Crystal, Space group, Functional, Mean electron effective mass [electron masses], measured
indium monotelluride, #166, r²SCAN+rVV10, 0.26, "InTe (tetragonal, I4/mcm): electron mass 0.09 m_e"
Al₅Sb₃Se₃, #25, r²SCAN+rVV10, 0.29, -
Cs₂CuI₈, #2, r²SCAN+rVV10, 1.40, -
LiHfIrSi, #216, TPSS, 0.49, -